{"compound": "CuP2O6", "space_group": "C2/c", "method": "r2SCAN and HSE06", "frequency of the highest polar LO mode [cm-1]": 1368}
{"compound": "Sr6Co5O15", "space_group": "C2", "method": "r2SCAN+U and HSE06", "frequency of the highest polar LO mode [cm-1]": 671}